Computed values

NiIn3 (space group Cmcm) by r2SCAN => calculated density 8.35 g cm⁻³, energy above the convex hull of competing phases 69 meV per atom, E_coh per atom 3.05 eV per atom, N(EF) 0.32 per eV per atom